First-principles data

AsF4 (space group P1) by HSE06+D3(BJ) => unit cell volume 152.6 Å³, number of atoms in the cell 10